Calculated properties

crystal  symmetry  method  result
C<sub>30</sub>H<sub>18</sub>N<sub>6</sub>O<sub>4</sub>S<sub>12</sub>  P-1  r2SCAN+rVV10  energy above the convex hull 295 meV/atom; cohesive energy (E<sub>coh</sub>) 4.99 eV per atom; crystallographic density D<sub>x</sub> 1.77 g/cm3
U<sub>2</sub>ThK<sub>3</sub>O<sub>9</sub>  P3m1  r2SCAN+U  energy above the convex hull 52 meV/atom; crystallographic density D<sub>x</sub> 6.46 g/cm3